Computed values

Task: estimate the LDA+U result for Cd₂Al₂Se₃Te₂ (P-3m1).
Answer: conventional cell volume (9 atoms) 233.3 Å³ and volume per atom 25.92 Å³

Q: What does r2SCAN give for CaSi₂Sb (P2₁)?
A: The conventional cell volume is 2090 Å³ and the number of formula units Z is 20.

Task: estimate the HSE06 result for MgZnCdHgTe₄ (I-4).
Answer: conventional cell volume 531.6 Å³ and number of formula units Z 2

Task: estimate the PBEsol result for L10 AuAg (P4/mmm).
Answer: conventional cell volume 33.84 Å³ and number of atoms in the cell 2

Q: What does PBEsol give for Li₂Pd₃Zn (P4/mmm)?
A: The conventional cell volume (Z = 1) is 78.23 Å³.

Q: What does HISS give for Zr₃Sn (Pm-3m)?
A: The conventional cell volume (Z = 1) is 89.08 Å³ and the volume per atom is 22.27 Å³.

Task: estimate the r²SCAN+rVV10 result for RbK₂GaAs₂ (Ibam).
Answer: conventional cell volume (24 atoms) 773.3 Å³

Q: What does r²SCAN+rVV10 give for MgCd₂Cl₆ (C2/m)?
A: The conventional cell volume is 430.6 Å³ and the number of formula units Z is 2.

Task: estimate the PET-OMat-S (machine-learned potential) result for Cd₂BO₃F (R-3c).
Answer: conventional cell volume (hexagonal axes) 897.9 Å³ and number of atoms in the cell 42

Task: estimate the PBE result for ThZrCu₄Sn₂ (P-6m2).
Answer: conventional cell volume 149.9 Å³ and number of atoms in the cell 8

Q: What does r2SCAN give for CoIn₃ (P4₂/mnm)?
A: The conventional cell volume is 327.8 Å³, the number of atoms in the cell is 16 and the volume per atom is 20.49 Å³.

Q: What does r2SCAN give for ZnWO4 (P2/c)?
A: The conventional cell volume is 132.4 Å³ and the number of formula units Z is 2.

Task: estimate the AM05 result for rock-salt SnSe.
Answer: conventional cell volume (Z = 4) 211.2 Å³

Task: estimate the LDA result for Sn₄Ge₃C (P-43m).
Answer: conventional cell volume 194.1 Å³ and number of formula units Z 1

Q: What does r2SCAN give for AuSn (Pnma)?
A: The conventional cell volume is 175.9 Å³ and the number of atoms in the cell is 8.

Q: What does r2SCAN give for LiEuAs (P-62m)?
A: The conventional cell volume (9 atoms) is 202.8 Å³.

Task: estimate the MACE-MPA-0 (machine-learned potential) result for TiPtSiP (P4/nmm).
Answer: conventional cell volume (8 atoms) 119.7 Å³

Task: estimate the PBEsol result for ordered CdS₀.₈Se₀.₂ (Imm2).
Answer: conventional cell volume (20 atoms) 509.0 Å³

Task: estimate the PBE+U result for TbVO4 (I41/amd).
Answer: conventional cell volume 333.8 Å³ and number of formula units Z 4

Task: estimate the PBE result for RbBiZr2O6 (P4/mmm).
Answer: conventional cell volume (Z = 1) 145.5 Å³

Q: What does r2SCAN give for Au4CuGa (Cmmm)?
A: The conventional cell volume (Z = 2) is 193.7 Å³.

Task: estimate the r2SCAN result for MgPuF₆ (Fm-3m).
Answer: conventional cell volume (Z = 4) 568.0 Å³

Task: estimate the PBE result for TlBiS2 (R-3m).
Answer: conventional cell volume (hexagonal axes) 334.6 Å³ and number of formula units Z 3

Task: estimate the r2SCAN result for Al₃BN₄ (Pc).
Answer: conventional cell volume 153.8 Å³, number of atoms in the cell 16 and volume per atom 9.610 Å³